[Boltzmann equation in r2SCAN] BeBaRb2I6 (Cmc2_1), temperature: 300: mean phonon Γ/ω at 300 K (r2SCAN BTE) = 9.5 %
[DD-r2SCANH with spin-orbit coupling] Li2BeSbH (R3m): energy by which the lowest direct gap exceeds the band gap with the DD-r2SCANH functional = 1.02 eV
[r2SCAN] MnSrSb2 (P4/nmm): mean atomic volume = 28.5 Å3/atom
[r2SCAN+rVV10] AuLiSe (Fddd) (remark: without LO-TO splitting): highest-frequency Γ mode without LO–TO splitting = 343 cm-1